First-principles data

PET-MAD-S 1.6 (machine-learned potential) run on zirconia (space group P4_2/nmc, #137) finished: cell volume V = 67.85 Å³, number of formula units Z = 2